Simulation summary

Within r²SCAN, the (110) surface of CeBiHf6Si8O32 (space group I-42m) (on: anion) is found to have an E_ads(CH3) on an anion of -1.19 eV.